Calculated properties

compound; space group; theory; formation enthalpy [eV atom⁻¹]
Au2Mg2Y; I4/mmm, #139; PET-MAD-S 1.6 (machine-learned potential); -0.7